r2SCAN+D3(BJ)-ATM run on Cs2UO4 [#139] finished: unit-cell volume = 286.8 Å³, number of atoms in the cell = 14
r2SCAN+rVV10 run on Nb4NiPt [#99] finished: volume of the unit cell (Z = 1) = 97.40 Å³, volume per atom = 16.23 Å³